According to r2SCAN meta-GGA, Ca3 In3 Ni2 [C2/m, no. 12] has a real permittivity ε′ at 633 nm of -5.9 and an imaginary part of the dielectric function at 633 nm of 13.
According to r2SCAN meta-GGA, Ga12 La4 Ni1 [Im-3m, no. 229] has a real permittivity ε′ at 633 nm of -12 and an imaginary part of the dielectric function at 633 nm of 31.
At the r2SCAN meta-GGA level, Ba2 Ir1 Pt3 Sb4 [P-4m2, no. 115] shows a real permittivity ε′ at 633 nm of -2.4 and an imaginary part of the dielectric function at 633 nm of 12.
According to r2SCAN meta-GGA, Ca1 Cu4 Zn8 [I4/mmm, no. 139] has a real permittivity ε′ at 633 nm of -18 and an imaginary part of the dielectric function at 633 nm of 14.